{"compound": "Fe2O(OH)2Cl2", "space_group": "C2/m, #12", "method": "r2SCAN+rVV10", "net magnetic moment μ [μB/atom]": 0.00}
{"compound": "potassium copper beryllium chloride KCuBeCl4", "space_group": "I-4, #82", "method": "DFT-r2SCAN", "static dielectric constant ε0": 5.5}
{"compound": "SnGeO4", "space_group": "Cmmm", "system": "-3% biaxial strain in the (010) plane", "method": "rigid-ion Morse (force field)", "mean atomic volume [Å³/atom]": 10.1}
{"compound": "ordered Mg0.75Zn0.25O", "space_group": "Pm-3m, #221", "method": "DFT-PBEsol", "GH [GPa]": 111.5, "E_Hill [GPa]": 273.8, "max. Γ phonon freq. (computed cell) [1/cm]": 516.7, "energy of mixing ΔE_mix (reference states: MgO and ZnO, both in space group Fm-3m) [meV/atom]": -6.070, "Poisson's ratio from the Hill-averaged bulk and shear moduli": 0.228, "aggregate compressional wave velocity VP [km/s]": 8.438}
{"compound": "cesium cobalt fluoride CsCo2F7", "space_group": "Pmma, #51", "method": "r2SCAN+U", "crystallographic density Dx [g cm⁻³]": 4.25, "E_hull (compound itself excluded from the hull) [meV/atom]": 13}
{"compound": "scandium hafnium antimonide ScHfSb", "space_group": "P4/nmm, #129", "method": "PBEsol with the coupling to phonons", "electronic heat capacity coefficient γel [mJ/(mol K²)]": 8.66}
{"compound": "MgZnO2", "space_group": "R3m", "method": "rigid-ion Morse (force field)", "remark": "without LO-TO splitting", "maximum zone-center phonon frequency (no LO-TO splitting) [1/cm]": 647}
{"compound": "zirconium beryllium silicide ZrBeSi", "space_group": "I41md, #109", "method": "DFT-r2SCAN", "E_form [eV per atom]": -0.78}